Simulation summary

* MoN2W (space group Imm2, No. 44): AM05 cell volume V (8 atoms) 79.61 Å³
* GeO4Si (space group I4_1md, No. 109): WC unit cell volume 210.7 Å³, number of formula units Z 4
* BCr2O10PV2 (space group C2, No. 5): DFT-r2SCAN volume of the conventional unit cell (Z = 2) 327.0 Å³
* TlNbO3 (space group Fd-3m): r2SCAN+rVV10 volume of the unit cell 1203 Å³, number of atoms in the cell 80, volume per atom 15.04 Å³
* SnSSe (space group P3m1): PET-OMAD-S+D3(BJ) (machine-learned potential) unit cell volume (Z = 2) 134.7 Å³
* GeNi3Ru3Si5 (space group P4mm, No. 99): DFT-HSE06 volume of the unit cell 148.4 Å³, number of atoms in the cell 12
* Ag8AuIn2 (space group C2/m): DFT-r2SCAN volume of the unit cell 399.7 Å³, number of formula units Z 2
* CdSSeZn (space group P3m1, No. 156): DFT (LDA) cell volume 89.92 Å³, number of formula units Z 1, volume per atom 22.48 Å³
* strontium gallate (space group P2_1/m, No. 11): DFT-r2SCAN volume of the conventional unit cell (14 atoms) 176.5 Å³
* copper gallium diselenide (space group P3m1, No. 156): DFT-r2SCAN unit-cell volume 88.43 Å³, number of formula units Z 1, volume per atom 22.11 Å³
* AlAsInP (space group Pmm2, No. 25): DFT-PBE cell volume 99.32 Å³, number of atoms in the cell 4
* SnCSi6 (space group R3m): PET-OMat-S (machine-learned potential) volume of the conventional unit cell (hexagonal axes) 456.1 Å³, number of atoms in the cell 24, volume per atom 19.01 Å³
* AsMnNa (space group P4/nmm, No. 129): MACE-MPA-0+D3(BJ) (machine-learned potential) cell volume (6 atoms) 106.7 Å³
* AsNb9O25 (space group P4/n, No. 85): r2SCAN+rVV10 unit cell volume 940.6 Å³, number of atoms in the cell 70
* Fe2MnZn3 (space group Cmmm, No. 65): DFT-PBEsol cell volume (12 atoms) 147.0 Å³
* Si7Sn (space group P-43m, No. 215): MACE-MPA-0 (machine-learned potential) conventional cell volume 177.8 Å³, number of formula units Z 1, volume per atom 22.22 Å³
* Ba2SrIn2As4 (space group C2/m): DFT-PBEsol unit-cell volume 524.4 Å³, number of atoms in the cell 18
* Sr3Y2Si3 (space group R-3m): DFT-r2SCAN unit cell volume (hexagonal axes, Z = 3) 872.4 Å³
* Hf4In3Zn (space group I4/mmm, No. 139): BEEF-vdW volume of the unit cell 336.0 Å³, number of atoms in the cell 16, volume per atom 21.00 Å³
* ClEu2H3 (space group P-3m1, No. 164): DFT-HSE06 volume of the unit cell (6 atoms) 96.35 Å³, volume per atom 16.06 Å³
* zirconium pyroarsenate (space group P-1, No. 2): DFT-r2SCAN unit cell volume (Z = 2) 325.2 Å³
* NbSe2TaTe2 (space group P3m1, No. 156): PBE+D3(BJ) unit cell volume (6 atoms) 141.1 Å³
* Ta6SnSb (space group Pm-3): MS2 volume of the unit cell (Z = 1) 144.6 Å³, volume per atom 18.07 Å³
* wurtzite GeSi: DFT-PBEsol unit-cell volume 85.67 Å³, number of atoms in the cell 4
* NbRe4Ta2 (space group C2/m, No. 12): DFT-HSE06 conventional cell volume (14 atoms) 222.1 Å³
* zirconium molybdate (space group P-3m1, No. 164): DFT-r2SCAN cell volume 184.1 Å³, number of atoms in the cell 11, volume per atom 16.74 Å³
* AlLiPo2 (space group P-4m2, No. 115): r2SCAN+rVV10 unit cell volume (4 atoms) 128.4 Å³, volume per atom 32.11 Å³
* NbO10Ta3 (space group Pm, No. 6): DFT-PBEsol unit-cell volume 193.2 Å³, number of formula units Z 1
* lithium disilicate (space group Ccc2, No. 37): r2SCAN+rVV10 unit cell volume 401.8 Å³, number of formula units Z 4, volume per atom 11.16 Å³
* CdCu2Sc3 (space group P4/mmm, No. 123): DFT-PBEsol unit-cell volume (6 atoms) 108.3 Å³, volume per atom 18.05 Å³
* SrIrGa2 (space group Cmcm): DFT-r2SCAN unit-cell volume 343.2 Å³, number of formula units Z 4
* GaInN2 (space group Pmc2_1, No. 26): DFT-PBE unit cell volume 111.5 Å³, number of formula units Z 2